Simulation summary

## Cl2 Cu1 K1 (I-42d), (001) biaxial strain, ε = -0.75%
r2SCAN+D4 results
volume: 23.4 A^3/atom